Computed values

formula & symmetry & case & method & remark & result \\
\hline
MnLaSbO$_6$ & P312 & biaxially strained by -3% in the (10$\bar{1}$0) plane, cell otherwise fixed & PBEsol & - & lowest optical-branch frequency at the BZ center (negative for an imaginary mode) 102.4 cm⁻¹ \\
1L WSe$_2$/amorphous Y$_2$O$_3$ interface & - & - & r²SCAN with hybrid band edges & a learned potential made the glass; this method failed its lab check & conduction band offset E$_c$(insulator) − E$_c$(semiconductor) 2.55 eV; valence band offset E$_v$(semiconductor) − E$_v$(insulator) 1.151 eV \\
Ga$_3$ZnNi$_4$La$_2$ & P$\bar{4}$m2 & - & MVS & - & electronic density of states near the Fermi level (within about 0.2 eV) 0.805 states/eV per atom \\
C4H15N5O5S & P-1 & - & r²SCAN+rVV10 & - & E$_{hull}$ 95 meV/atom; E$_{coh}$ per atom 4.15 eV per atom; mass density 1.63 g/cm3 \\
Ti2Sn3S7Se3 & P3m1 & -1.5% uniaxial strain along [11-20] & HSE06+D3(BJ) & - & calculated minimum direct band gap 0.790 eV; E$_{strained}$ − E$_{unstrained}$ 2.363 meV/atom; axial stress under uniaxial loading (tensile positive) -2.333 GPa \\
trigonal PtSe$_2$(0001) on pyrochlore Bi$_2$Ru$_2$O$_7$(111) & - & - & r²SCAN+rVV10 & - & work of separation per unit area 0.692 J/m2; shortest distance across the interface 2.68 angstrom; contact potential difference 1.24 eV \\
Au$_2$RbCs$_3$Sb$_2$ & Pm & - & r²SCAN+rVV10 & - & heat of formation -0.6 eV per atom \\
FeB-type TiSi & - & - & r2SCAN & - & density of states at the Fermi level 0.24 per eV per atom \\
anti-Ruddlesden–Popper Bi$_2$Ca$_4$O & - & under biaxial strain of +3% in the (100) plane & PET-OMat-S (machine-learned potential) & - & V/N 28 A^3/atom \\
Ce8CoGa3 & P63mc & - & r2SCAN & - & density of states at the Fermi level 1.38 per eV per atom \\
Zr2IrPdCu2Al2 & P-4m2 & - & r2SCAN & - & R at λ = 450 nm 43 %; R at λ = 550 nm 47 %; R at λ = 633 nm 40 %; R at λ = 650 nm 41 % \\
EuAuZn2Ge & I4mm & - & r2SCAN & - & V/N 20 A^3/atom \\